Simulation summary

monoclinic Y$_3$Ni$_7$As$_4$ in #12; DFT (r2SCAN); states at the Fermi level per eV per atom of its element (Y 4d): 0.36; states at the Fermi level per eV per atom of its element (Ni 3d): 0.79; states at the Fermi level per eV per atom of its element (As 4s): 0.022; states at the Fermi level per eV per atom of its element (As 4p): 0.35
cubic HfZrRhCu in #216; DFT (r2SCAN); states at the Fermi level per eV per atom of its element (Hf 5d): 0.93; states at the Fermi level per eV per atom of its element (Zr 4d): 1.03; states at the Fermi level per eV per atom of its element (Rh 4d): 0.49; states at the Fermi level per eV per atom of its element (Cu 3d): 0.15
monoclinic VFe$_6$Al$_5$ in #12; DFT (r2SCAN); states at the Fermi level per eV per atom of its element (V 3d): 0.55; states at the Fermi level per eV per atom of its element (Fe 3d): 0.60; states at the Fermi level per eV per atom of its element (Al 3p): 0.097
tetragonal Ta$_5$FeRu$_4$ in #123; DFT (r2SCAN); states at the Fermi level per eV per atom of its element (Ta 5d): 0.60; states at the Fermi level per eV per atom of its element (Fe 3d): 0.47; states at the Fermi level per eV per atom of its element (Ru 4d): 0.40
tetragonal Ta$_5$Ga$_2$Si in #140; DFT (r2SCAN); states at the Fermi level per eV per atom of its element (Ta 5d): 0.52; states at the Fermi level per eV per atom of its element (Ga 4s): 0.013; states at the Fermi level per eV per atom of its element (Ga 4p): 0.15; states at the Fermi level per eV per atom of its element (Si 3p): 0.081
cubic Ti$_3$VN in #221; DFT (r2SCAN); states at the Fermi level per eV per atom of its element (Ti 3d): 0.66; states at the Fermi level per eV per atom of its element (V 3d): 1.04; states at the Fermi level per eV per atom of its element (N 2p): 0.029
La6Mg4Pd13 in Im-3m; DFT (r2SCAN); states at the Fermi level per eV per atom of its element (La 5d): 0.56; states at the Fermi level per eV per atom of its element (La 4f): 0.047; states at the Fermi level per eV per atom of its element (Pd 4d): 0.086
orthorhombic Co$_3$Ir in #65; DFT (r2SCAN); states at the Fermi level per eV per atom of its element (Co 3d): 0.76; states at the Fermi level per eV per atom of its element (Ir 5d): 0.72
Hf2CuAu in P4mm; DFT (r2SCAN); states at the Fermi level per eV per atom of its element (Hf 5d): 0.64; states at the Fermi level per eV per atom of its element (Cu 3d): 0.046; states at the Fermi level per eV per atom of its element (Au 5d): 0.047
orthorhombic Hf$_4$ZrTi$_3$ in #25; DFT (r2SCAN); states at the Fermi level per eV per atom of its element (Hf 5d): 0.72; states at the Fermi level per eV per atom of its element (Zr 4d): 0.70; states at the Fermi level per eV per atom of its element (Ti 3d): 0.99
orthorhombic Ti$_6$NiZn$_5$ in #71; DFT (r2SCAN); states at the Fermi level per eV per atom of its element (Ti 3d): 0.85; states at the Fermi level per eV per atom of its element (Ni 3d): 0.31; states at the Fermi level per eV per atom of its element (Zn 3d): 0.012
monoclinic AuGeTe in #14; r2SCAN+rVV10; states at the Fermi level per eV per atom of its element (Au 5d): 0.14; states at the Fermi level per eV per atom of its element (Ge 4s): 0.13; states at the Fermi level per eV per atom of its element (Ge 4p): 0.24; states at the Fermi level per eV per atom of its element (Te 5s): 0.023; states at the Fermi level per eV per atom of its element (Te 5p): 0.34
AuTi3N2 in P63/mmc; DFT (r2SCAN); states at the Fermi level per eV per atom of its element (Au 5d): 0.24; states at the Fermi level per eV per atom of its element (Ti 3d): 0.96; states at the Fermi level per eV per atom of its element (N 2p): 0.13
tetragonal BaSrZn$_2$ in #123; DFT (r2SCAN); states at the Fermi level per eV per atom of its element (Ba 5d): 0.93; states at the Fermi level per eV per atom of its element (Sr 4d): 0.73; states at the Fermi level per eV per atom of its element (Zn 3d): 0.005
K2AgMnBr6 in #14; r2SCAN+U+rVV10; states at the Fermi level per eV per atom of its element (Ag 4d): 0.30; states at the Fermi level per eV per atom of its element (Mn 3d): 0.18; states at the Fermi level per eV per atom of its element (Br 4p): 0.20
rhombohedral Zr$_3$Mn$_7$Fe$_2$ in #166; DFT (r2SCAN); states at the Fermi level per eV per atom of its element (Zr 4d): 0.78; states at the Fermi level per eV per atom of its element (Mn 3d): 0.59; states at the Fermi level per eV per atom of its element (Fe 3d): 0.73
hexagonal Hf$_3$NiRh$_2$Al$_3$ in #189; DFT (r2SCAN); states at the Fermi level per eV per atom of its element (Hf 5d): 0.60; states at the Fermi level per eV per atom of its element (Ni 3d): 0.42; states at the Fermi level per eV per atom of its element (Rh 4d): 0.52; states at the Fermi level per eV per atom of its element (Al 3p): 0.44
NbMnNiIr in Pmmm; DFT (r2SCAN); states at the Fermi level per eV per atom of its element (Nb 4d): 0.62; states at the Fermi level per eV per atom of its element (Mn 3d): 0.80; states at the Fermi level per eV per atom of its element (Ni 3d): 0.37; states at the Fermi level per eV per atom of its element (Ir 5d): 0.29
triclinic CsRb$_6$Au$_2$O in #1; DFT (r2SCAN); states at the Fermi level per eV per atom of its element (Au 5d): 0.005; states at the Fermi level per eV per atom of its element (O 2p): 0.10
monoclinic Rh$_6$PtSn in #12; DFT (r2SCAN); states at the Fermi level per eV per atom of its element (Rh 4d): 1.56; states at the Fermi level per eV per atom of its element (Pt 5d): 1.23; states at the Fermi level per eV per atom of its element (Sn 5s): 0.026; states at the Fermi level per eV per atom of its element (Sn 5p): 0.15
NbCd3 in Pm-3m; DFT (r2SCAN); states at the Fermi level per eV per atom of its element (Nb 4d): 1.30; states at the Fermi level per eV per atom of its element (Cd 4d): 0.012
tetragonal Ir$_5$Zn$_2$SiB$_2$ in #127; DFT (r2SCAN); states at the Fermi level per eV per atom of its element (Ir 5d): 0.14; states at the Fermi level per eV per atom of its element (Zn 3d): 0.005; states at the Fermi level per eV per atom of its element (Si 3p): 0.054; states at the Fermi level per eV per atom of its element (B 2p): 0.056
monoclinic Sr$_5$C$_4$S in #8; DFT (r2SCAN); states at the Fermi level per eV per atom of its element (Sr 4d): 0.53; states at the Fermi level per eV per atom of its element (C 2p): 0.26; states at the Fermi level per eV per atom of its element (S 3p): 0.035
tetragonal BaRu$_4$Si$_4$ in #86; DFT (r2SCAN); states at the Fermi level per eV per atom of its element (Ba 5d): 0.22; states at the Fermi level per eV per atom of its element (Ru 4d): 0.80; states at the Fermi level per eV per atom of its element (Si 3p): 0.13